First-principles data

According to PBE0, Ag2HgS4Si (space group Pmn21) (-3% (001) biaxial strain) has a computed Eg^dir of 2.416 eV and a median energy of optical transitions of 7.422 eV.

According to HSE06+D3, C14H14N4O6 (space group P-1) (at p = 1 GPa) has a computed Eg^dir of 3.595 eV.

At the HSE06 hybrid DFT level, LaThN2I (space group P21/m) (at 2 GPa) shows a computed Eg^dir of 3.193 eV.

According to r2SCAN meta-GGA, CaF6Sn(001) (space group Fm-3m) (12.7 Å thick) has a computed Eg^dir of 5.944 eV.

At the r2SCANh level, ScOI (scandium oxyiodide) (space group C2/m) (-1% (100) biaxial strain) shows a computed Eg^dir of 3.206 eV.

According to optPBE-vdW, ordered GeSe0.5Te0.5 (space group P21/m) has a computed Eg^dir of 0.368 eV.

At the revPBE0 level, ordered In0.5Al0.5N (space group I-42d) shows a computed Eg^dir of 3.242 eV. As measured, In0.5Al0.5N (alloy, wurtzite, P63mc) has an optical gap of 2.56 eV (film, sputtered on sapphire, degenerate n-type 10^20-10^21 cm-3, Burstein-Moss shifted).

At the M05-2X level, ordered Cs0.5Na0.5MgP (space group P4mm) shows a computed Eg^dir of 3.532 eV.

At the DFT-LDA level, HfMg2O4 (space group C2/m) shows a computed Eg^dir of 3.763 eV.

At the HSE06+D3 level, WSBr4 (tungsten thiotetrabromide) (space group P-1) (at p = 1 GPa) shows a computed Eg^dir of 2.268 eV.

According to vdW-DF3-opt1, AlB2P2Sb (space group P3m1) has a computed Eg^dir of 0.555 eV.

According to DD-RSH-CAM, pyrochlore lutetium titanate (uniaxial ε_[001] = +1%, ε⊥ = 0) has a computed Eg^dir of 5.479 eV.

At the optB86b-vdW level, In3GaSe3S (space group R3m) shows a computed Eg^dir of 0.324 eV.

According to HSEsol, rock-salt radium oxide has a computed Eg^dir of 2.872 eV, a Hill shear modulus of 34.35 GPa, a Young's modulus (Voigt–Reuss–Hill average) of 89.39 GPa, an elastic modulus C11 of 128.1 GPa, an elastic modulus C12 of 48.23 GPa and an elastic modulus C44 of 31.06 GPa.

At the r2SCAN meta-GGA level, AlN6Sc5(010) (space group Cmmm) (19.8 Å thick) shows a computed Eg^dir of 0.498 eV.

At the HSE03 level, tetragonal lanthanum vanadate shows a computed Eg^dir of 4.289 eV.

According to TPSSh, Ga2SiTe (space group I-42d) ([001] axis strained uniaxially by +2%) has a computed Eg^dir of 1.528 eV.

At the HSE06 hybrid DFT level, ZrMo2O8 (zirconium molybdate) (space group P-3m1) ([11-20] axis strained uniaxially by -1%) shows a computed Eg^dir of 4.562 eV.

At the GAM level, Br6CdCsSc (space group P312) shows a computed Eg^dir of 2.911 eV.

At the optB88-vdW level, HgNa2Se2 (space group I4/mmm) (+1.6% biaxial strain in (001), no Poisson relaxation) shows a computed Eg^dir of 1.429 eV.

At the HISS level, Cd2BiSbO6 (space group R-3) (on the lattice of Zn2BiSbO6) shows a computed Eg^dir of 4.211 eV.

According to r2SCAN+D4, C2H8BrN (space group C2/m) (at the lattice parameters of C2H8IN) has a computed Eg^dir of 5.177 eV.

According to AM05, Cu2HfRb2S4 (space group C222) has a computed Eg^dir of 2.089 eV.

At the HSE12s level, BaPbF6 (barium hexafluoroplumbate) (space group R-3) (shear strain of +2.25% between the [1-100] and [0001] directions) shows a computed Eg^dir of 5.996 eV.